Simulation summary

Calculations on tetragonal InZr2HfC [P4/mmm] with DFT (r2SCAN) yield an unscreened free-carrier plasma energy ħω_p of 3.32 eV, a minimum Drude plasma frequency over polarization directions of 3.18 eV, a lowest volume plasmon energy Ep of 16.53 eV, a solar absorptance at zero transmittance of 51 %, a luminous transmittance of a 10 nm thick film of 22 % and a spectral width of the hyperbolic regime of 0.00 eV. With r²SCAN+rVV10, we obtain for the orthorhombic BiSbCl8(001) surface [Pnma] a γ_surf of 0.10 J m⁻².